DFT results

Formula	Symmetry	System	Method	Result
LaTi0.5Ga0.5O3	Pnma, orthorhombic	configurationally random alloy	HSE06	calculated band-gap energy 2.14 eV
Po3TeO8	Ia-3, cubic	-	HSE06	calculated band-gap energy 1.87 eV
Zn2La5Ge	I4/mcm, tetragonal	-	r²SCAN	zz component of the Ge electric-field-gradient tensor in its principal axis system 4.54 ×10²¹ V/m²; ηQ(Ge) 0.00
Ba(OH)I	Pnma	-	r²SCAN+rVV10	K 24.3 GPa
MnCuO2	C2/m, monoclinic	at T = 300 K	r²SCAN+U	κ-weighted median phonon group velocity for transport along the least conductive direction 2.0 km/s; median lifetime of heat-carrying phonons along the direction of lowest thermal conductivity 26 ps
Cu5W	P-62m, hexagonal	-	PET-OMAD-S (machine-learned potential)	formation energy 0.26 eV per atom
IrRh4Sr2Sb3	P-4m2, tetragonal	-	r²SCAN	electronic DOS at the Fermi energy 0.54 per eV per atom
VOBr2	Immm, orthorhombic	spin polarisation off	LDA	density of states within about 0.4 eV of the Fermi energy 0.626 states/eV per atom